* Al8Rh2Cr in Immm: DFT (r2SCAN) elastic constant (C11) 267 GPa, elastic constant (C12) 77.8 GPa, elastic constant (C13) 113 GPa, elastic constant (C22) 203 GPa, elastic constant (C23) 81.3 GPa, elastic constant (C33) 171 GPa
* Na2CrSiO7C in P2_1/m: r2SCAN+U volume 12.2 Å³/atom